Al7N2P5 (space group I-4m2); PET-OMat-S (machine-learned potential); volume of the unit cell 484.2 Å³; number of atoms in the cell 28; volume per atom 17.29 Å³
Bi2FeTa6 (space group P-62m); HSE06; cell volume 166.9 Å³; number of atoms in the cell 9
Nb15Sr24SbO64 (space group R3m); r2SCAN; volume of the unit cell (hexagonal axes, 312 atoms) 4892 Å³
AlB2-type TiB2 (space group P6/mmm); PBE; volume of the unit cell 25.71 Å³; number of atoms in the cell 3